Calculated properties

When cubic Ir3Pa (Pm-3m, #221) is calculated with the bands' velocities (r2SCAN, with PBEsol's spin-orbit correction), the ħω_p (r²SCAN) is 5.39 eV.